First-principles data

InHg2AgTe4 (I-42m) by r2SCAN+rVV10 → hydrostatic bulk modulus 43.9 GPa